Simulation summary

With r²SCAN, we obtain for Ba3MgRu2O9 [P-3m1] an ab-plane effective electron mass of 2.0 mₑ and an effective electron mass in the c direction of 4.4 mₑ.

Calculations on Zn on Cd's site in CdZnS2 [Pmc21] (in the growth that favours it most) with r2SCAN with HSE06 band edges yield an energy of defect formation with the Fermi level at the gap centre of 0.05 eV.

Calculations on a-CoZrB (atomic ratio Co:Zr:B = 65:20:15) with r²SCAN (remark: a learned potential made the glass; this method failed its lab check) yield a lattice thermal conductivity at room temperature of 0.76 W/(m·K).

Calculations on holes in NaCa4(BO3)3 [Ama2] with r2SCAN + SOC (remark: The holes are so heavy that they may hop rather than move in bands, which the calculation assumes) yield a S at carrier concentration 1e+18 cm⁻³ and T = 600 K of 768 uV/K, a S at carrier concentration 1e+19 cm⁻³ and T = 600 K of 569 uV/K, a S at carrier concentration 1e+20 cm⁻³ and T = 600 K of 370 uV/K and a S at carrier concentration 1e+21 cm⁻³ and T = 600 K of 166 uV/K.

With r²SCAN, we obtain for Fe4Rh3Pd [Im-3m, No. 229] a net magnetization of 1.76 T.

Calculations on Cu3SbS4 [P-43m] with v2-sregTM yield a calculated band gap Eg of 0.00 eV. In experiments on Cu3SbS4 (famatinite, I-42m), the band gap is 0.74 eV (298 K).

With r2SCAN+D3(BJ), we obtain for ZnAlNO [Pca21] a ΔEf of -1.71 eV/atom.

With MGGAC, we obtain for Tl2ThSnS4 [P2/m] an effective mass of electrons of 0.35 mₑ.

Calculations on Mg2Ni3O8 [C2/m] with r2SCAN+U yield a 3d-projected electron count per Ni site in the occupied bands of 7.9, a Ni 3d-band center vs. VBM (occupied states) of -3.85 eV, a 2p-projected electron count per O site in the occupied bands of 5.0 and an O 2p-band center vs. VBM (occupied states) of -2.92 eV.

Calculations on Cu3Au3In2 [Pmmm, No. 47] with r²SCAN yield an a-axis lattice constant of 4.083 angstrom, a lattice parameter b of 4.060 angstrom, a unit-cell edge length c of 7.818 angstrom, a mass per unit volume of 12.96 g/cm3, a nearest-neighbor distance averaged over all atoms of 2.771 angstrom and an avg. distance from Cu to its 12 NNs of 2.826 angstrom.

Calculations on Cl on O's site in MoO3-II [P21/m] (site 2e at 0.23 0.25 0.45) with HSE (remark: further charges may be stable) yield a donor level (+/0) above Ev of 2.37 eV and a donor level (+/0) below Ec of 1.18 eV.

With HSE, we obtain for O-site N (NO) in Pb(OH)Cl [C2/m, No. 12] a double donor level (2+/+) above Ev of 1.01 eV, a double donor level (2+/+) below Ec of 2.78 eV, a transition level (+/−) above Ev of 1.30 eV and a transition level (+/−) below Ec of 2.48 eV.

Calculations on Ba3Ga2N4 [C2/c, No. 15] with r²SCAN yield a bulk/shear modulus ratio of 2.07, a longitudinal sound velocity of 4.49 km s⁻¹, a transverse sound velocity of 2.43 km s⁻¹, an average acoustic velocity of 2.72 km s⁻¹, a θ_Debye of 309 K and a minimum lattice thermal conductivity κ_min of 0.76 W/(m·K).

With optPBE-vdW, we obtain for a neutral vacancy on the N sublattice (VN) (next to 1 Ge) in Sn3GeSi2N8 [R3m, No. 160] (28-atom cell, from the pure elements) a formation energy E_f of 1.47 eV.

With r2SCAN+U, we obtain for the (001) face of piemontite (Ca2MnAl2Si3O12(OH)) (half a layer of Al termination above CaO) an E_surf of 1.14 J/m².

Calculations on the (111) surface of C9H7NaO7 [P-1] (ending in H over H (out of HO), NaC2, O (out of HO) and O, from the bulk band edges) with r2SCAN+rVV10 yield an E_vac − E_VBM of 6.17 eV.